Q: What does r2SCAN+rVV10 give for TlCuRhBr₆ [C2]?
A: The electron band mass is 8.80 m_e.

Task: estimate the r2SCAN+DMFT at 600 K with a fixed double counting result for ordered V₃Sb₀.₅P₀.₅ [F4₁32] (double counting: fixed, bands: r2scan, kelvin: 600).
Answer: magnetic-ion character at the poorer band edge in DMFT, set to 0 if gapless or if a wide band determines the gap 0.00 %

Task: estimate the r2SCAN+rVV10 result for HgAsP [Cm].
Answer: P 3p electron count per atom (filled states) 3.6 and occupied P 3p band centre relative to E_F -3.87 eV

Task: estimate the r2SCAN result for K₂NF₇ [P1̄].
Answer: energy above the convex hull 29 meV per atom, crystal binding energy relative to isolated atoms 2.68 eV per atom and volumetric mass density 2.09 g/cm^3